Calculated properties

crystal & space group & method & result \\
\hline
Br$_{4}$I$_{2}$PdRb$_{2}$ & I4/mmm, No. 139 & HSEsol & unit cell volume (18 atoms) 603.9 Å³ \\
FeSeTe & Pmn2$_{1}$, No. 31 & PET-OMat-S (machine-learned potential) & unit cell volume (Z = 2) 113.4 Å³; volume per atom 18.90 Å³ \\
AgO$_{2}$Pd & Pmmm, No. 47 & DFT (PBEsol) & unit cell volume (4 atoms) 53.55 Å³ \\
HgNb$_{4}$SnTa$_{2}$ & Pm, No. 6 & SevenNet-l3i5 (machine-learned potential) & unit cell volume (8 atoms) 151.3 Å³ \\
CdGeK$_{2}$SSe$_{3}$ & P2, No. 3 & DFT (PBEsol) & unit cell volume (16 atoms) 418.4 Å³ \\
AlAs$_{4}$B$_{3}$ & P-43m, No. 215 & DFT-LDA & unit cell volume (8 atoms) 123.5 Å³ \\
Al$_{3}$InO$_{6}$ & Cm, No. 8 & SevenNet-l3i5 (machine-learned potential) & unit cell volume 215.4 Å³; number of formula units Z 2 \\
As2Te3 & Cmc21 & r2SCAN+D4 & unit cell volume 710.2 Å³; number of formula units Z 4; volume per atom 35.51 Å³ \\
CuLi$_{2}$Ni$_{2}$O$_{5}$ & Cm, No. 8 & DFT (r2SCAN) & unit cell volume 168.6 Å³; number of atoms in the cell 20; volume per atom 8.430 Å³ \\
ordered Rb$_{0.5}$K$_{0.5}$TcO$_{4}$ & I-4, No. 82 & DFT (PBEsol) & unit cell volume (24 atoms) 423.7 Å³ \\
O$_{8}$P$_{2}$SrTi & C2/m, No. 12 & DFT (PBEsol) & unit cell volume 310.0 Å³; number of formula units Z 2 \\
GeSi & Pmma, No. 51 & DFT (PBEsol) & unit cell volume 85.79 Å³; number of formula units Z 2; volume per atom 21.45 Å³ \\
Sr2Ni7Cd3O14 & C2/m & PBE+U & unit cell volume 637.0 Å³; number of atoms in the cell 52 \\
BiO$_{16}$Sb$_{3}$V$_{4}$ & P2, No. 3 & hybrid DFT (HSE06) & unit cell volume 324.6 Å³; number of formula units Z 1 \\
BiGaSn$_{2}$ & I-42d, No. 122 & DFT (PBEsol) & unit cell volume 534.4 Å³; number of formula units Z 4; volume per atom 33.40 Å³ \\
CdInSSb & R3m, No. 160 & DFT (PBEsol) & unit cell volume (hexagonal axes, Z = 3) 357.1 Å³ \\